Simulation summary

Task: estimate the r2SCAN result for RbAlF4 (P4/mbm).
Answer: computed V(dE_g/dV) -5.91 eV, band gap pressure coefficient 114.2 meV per GPa and computed volume deformation potential of the minimum direct band gap -6.48 eV